Simulation summary

Calculations on Cd2 Mn2 O7 (space group P-1) with r2SCAN+U yield an E_hull of 164 meV atom⁻¹ and a crystallographic density Dx of 5.42 g/cm^3. With r2SCAN+rVV10, we obtain for CH3Cl3Sn (space group Pnma) an E_hull of 42 meV atom⁻¹, a cohesive energy of 3.44 eV per atom, a crystallographic density Dx of 2.61 g/cm^3 and a heat of formation with spin-orbit effects included of -0.675 eV per atom. With r2SCAN+rVV10, we obtain for Ge1 Ho1 Rb1 S3 (space group P2_1/m) (remark: 4f levels left out) an E_hull of 36 meV atom⁻¹ and a crystallographic density Dx of 4.25 g/cm^3. Calculations on GaSe2 (space group P-1) with r2SCAN+rVV10 yield an E_hull of 98 meV atom⁻¹, a cohesive energy of 3.29 eV per atom and a crystallographic density Dx of 4.87 g/cm^3. With r2SCAN+rVV10, we obtain for ordered Ba1.5Ca0.5PCl (space group Cm) an E_hull of 31 meV atom⁻¹, a cohesive energy of 4.29 eV per atom and a crystallographic density Dx of 3.75 g/cm^3. Calculations on Ag1 Cl3 Zn1 (space group C2/c) with r2SCAN+rVV10 yield an E_hull of 15 meV atom⁻¹, a cohesive energy of 2.87 eV per atom and a crystallographic density Dx of 3.98 g/cm^3. With DFT (r2SCAN), we obtain for H6 Os1 Th1 (space group R-3m) an E_hull of 0.0 meV atom⁻¹, a cohesive energy of 3.97 eV per atom, a crystallographic density Dx of 10.25 g/cm^3 and a heat of formation with spin-orbit effects included of -0.463 eV per atom. Calculations on In1 K1 Sr1 Te3 (space group Cmcm) with r2SCAN+rVV10 yield an E_hull of 53 meV atom⁻¹, a cohesive energy of 3.39 eV per atom, a crystallographic density Dx of 4.60 g/cm^3 and a heat of formation with spin-orbit effects included of -1.210 eV per atom. With r2SCAN+U+rVV10, we obtain for Br7 Cr3 S1 (space group P3m1) an E_hull of 24 meV atom⁻¹ and a crystallographic density Dx of 4.54 g/cm^3. Calculations on Cr1 Ge1 O6 Pd1 (space group P4_2nm) with DFT (r2SCAN) yield an E_hull of 33 meV atom⁻¹, a cohesive energy of 4.63 eV per atom and a crystallographic density Dx of 6.18 g/cm^3. With r2SCAN+U, we obtain for Ac1 F8 Li2 Pu1 (space group I-4) an E_hull of 64 meV atom⁻¹ and a crystallographic density Dx of 6.31 g/cm^3. With r2SCAN+U, we obtain for B2 F8 Mn1 (space group Pnma) an E_hull of 0.0 meV atom⁻¹ and a crystallographic density Dx of 3.01 g/cm^3.